tetragonal B₄CaLaRu₄ [P4/mmm] by r²SCAN+rVV10 => net magnetic moment 0.00 μB per formula unit
orthorhombic H₅IrK₂ [Fmm2] by r2SCAN meta-GGA => net magnetic moment 0.00 μB per formula unit
tetragonal Fe₂O₄Ti [I4₁/amd] by PBE+U => net magnetic moment 0.00 μB/formula unit
monoclinic PuS₆Tl₃U₂ [C2/m] by r²SCAN+rVV10 => magnetic moment 0.00 μB/formula unit